Simulation summary

orthorhombic LiFe2Ge (Pmmn) / r²SCAN / total magnetic moment 0.00 μB/formula unit
tetragonal Bi3O2S2I (P4nc) / r²SCAN+D4 / total magnetic moment 0.00 μB/formula unit
AgNiF6 (P-1) / GGA-PBE / total magnetic moment 1.00 μB/formula unit
monoclinic CdGe2I6 (Pm) / r²SCAN+D4 / total magnetic moment 0.00 μB/formula unit
monoclinic LaBiPdS5 (P21) / r²SCAN+rVV10 / total magnetic moment 0.00 μB/formula unit
tetragonal RuCo4 (I4/m) / TASK (remark: another spin order may be lower) / total magnetic moment 8.78 μB/formula unit
monoclinic C5H2N3Cl (Cm) / r²SCAN+D4 / total magnetic moment 0.00 μB/formula unit
cubic ScRhFeCd (F-43m) / PBEsol+SOC (remark: another spin order may be lower) / total magnetic moment 1.92 μB/formula unit